Calculated properties

With r²SCAN, we obtain for Co5Ir2 in C2/m a unit cell volume of 170.2 Å³, a number of formula units Z of 2 and a volume per atom of 12.16 Å³.
With optB88-vdW, we obtain for TaMoSe2Te2 in P3m1 a unit cell volume (Z = 1) of 149.5 Å³.
With TPSS, we obtain for VNb2W3 in P4/mmm a unit cell volume of 95.92 Å³ and a number of formula units Z of 1.
Calculations on CSi3 in R-3m with r²SCAN yield a unit cell volume (hexagonal axes, 24 atoms) of 354.0 Å³.
With r²SCAN, we obtain for In5Ga2PSb6 in R3m a unit cell volume (hexagonal axes) of 1344 Å³ and a number of formula units Z of 3.
With r2SCAN+rVV10, we obtain for anorpiment (As2S3) a unit cell volume of 493.8 Å³ and a number of formula units Z of 4.
Calculations on AgAu2Bi2 in P4/mbm with r²SCAN yield a unit cell volume of 233.1 Å³, a number of atoms in the cell of 10 and a volume per atom of 23.31 Å³.
With PET-OMAD-S (machine-learned potential), we obtain for TaWAl4 in Cmmm a unit cell volume of 186.0 Å³ and a number of formula units Z of 2.
Calculations on Mg2STe in P4/mmm with GGA-PBE yield a unit cell volume of 89.95 Å³, a number of atoms in the cell of 4 and a volume per atom of 22.49 Å³.
With GGA-PBE, we obtain for Fe2CoPt in R3m a unit cell volume (hexagonal axes) of 155.4 Å³ and a number of atoms in the cell of 12.
Calculations on MgAs2O4 in P42/mbc with r²SCAN yield a unit cell volume of 392.0 Å³ and a number of formula units Z of 4.
With r²SCAN, we obtain for K2CdGe in Cmcm a unit cell volume of 537.2 Å³ and a number of atoms in the cell of 16.
With HSE06, we obtain for CuYTe2 in I-42d a unit cell volume (16 atoms) of 538.9 Å³.
With GGA-PBEsol, we obtain for Pd2Tl3 in P-3m1 a unit cell volume (5 atoms) of 107.6 Å³ and a volume per atom of 21.52 Å³.
With PBE+U, we obtain for LuMn6FeO12 in C2/m a unit cell volume of 420.8 Å³, a number of formula units Z of 2 and a volume per atom of 10.52 Å³.
Calculations on EuAlHO2 in P4/mmm with r²SCAN yield a unit cell volume (5 atoms) of 52.40 Å³.